DFT results

| Formula | Space group | System | Functional | Remark | Result |
|---|---|---|---|---|---|
| orthorhombic Ga2O4Sn | Ama2 | - | r2SCAN meta-GGA | - | highest phonon frequency 826 cm-1; highest longitudinal phonon frequency at gamma 826 cm-1; mean phonon frequency 343 cm-1; Debye temperature of the mean phonon frequency 658 K; widest phonon gap 73 cm-1; zero point energy 63.8 meV/atom |
| monoclinic As3SbSi2Zn2 | C2 | Tl-for-Si substitution (Tl_Si) | a hydrogen-like model (on r2SCAN's band mass) | a hydrogen-like estimate | defect's acceptor level, above the valence-band top 0.02 eV; defect's deepest level, from the nearer band edge 0.02 eV |
| orthorhombic zinc germanium nitride | Pna2_1 | - | HSE06 hybrid DFT | - | lattice thermal conductivity along a at 300 K by the Boltzmann equation in HSE06 61.19 W/(m K); lattice thermal conductivity along b at 300 K by the Boltzmann equation in HSE06 63.49 W/(m K); lattice thermal conductivity along c at 300 K by the Boltzmann equation in HSE06 66.36 W/(m K); free path beyond which half of the heat is carried at 300 K by the Boltzmann equation in HSE06 480.5 nm; mean lattice thermal conductivity with one isotope of each element at 300 K by the Boltzmann equation in HSE06 68.65 W/(m K); share of the heat-carrying phonons' scattering that is by four-phonon collisions at 300 K by the Boltzmann equation in HSE06 3.3 % |
| CdS0.375Se0.625/Cd0.1875Mg0.8125Se0.75Te0.25 on GaSb(001) | - | - | HSE06 + spin-orbit coupling | - | electron barrier from the first layer into the second 1.017 eV; hole barrier from the first layer into the second -0.007 eV; computed first layer's gap 1.541 eV; computed second layer's gap 2.551 eV |